Computed values

| Formula | Space group | Method | Result |
|---|---|---|---|
| BaAg2SiTe3Se | Cm, monoclinic | HSE | conventional cell volume (16 atoms) 497.3 Å³ |
| Sc6TaO12 | R-3 | r²SCAN+rVV10 | cell volume (hexagonal axes, Z = 3) 646.1 Å³; volume per atom 11.33 Å³ |
| Zr3GeB | Cmcm | r²SCAN | unit cell volume 366.2 Å³; number of formula units Z 4 |
| Sr3Ca3SnSi2 | P-62c | r²SCAN | cell volume V (18 atoms) 576.2 Å³; volume per atom 32.01 Å³ |
| Ni2Fe3Ti(PO4)6 | R3, rhombohedral | r²SCAN+U | conventional cell volume (hexagonal axes) 1287 Å³; number of atoms in the cell 108; volume per atom 11.92 Å³ |
| CsK2P11 | C2, monoclinic | r²SCAN+rVV10 | unit cell volume (28 atoms) 821.0 Å³ |
| Y2Cu5Be2Al3 | C2/m | r²SCAN | cell volume V 355.4 Å³; number of formula units Z 2; volume per atom 14.81 Å³ |
| KNa2VO4 | I-42m, tetragonal | r²SCAN+rVV10 | cell volume V (16 atoms) 234.1 Å³; volume per atom 14.63 Å³ |
| ordered Mo0.75W0.25Si2 | Immm, orthorhombic | PET-OMAD-S (machine-learned potential) | unit-cell volume 319.1 Å³; number of atoms in the cell 24; volume per atom 13.30 Å³ |
| CsCl-type PuS | - | LDA | unit cell volume 36.71 Å³; number of formula units Z 1 |
| zinc-blende AlAs | F-43m | PBEsol+D3(BJ) | cell volume V 178.9 Å³; number of atoms in the cell 8 |
| Cd3Pb2Se4Te | R3m, rhombohedral | r²SCAN | volume of the conventional unit cell (hexagonal axes) 1021 Å³; number of formula units Z 3 |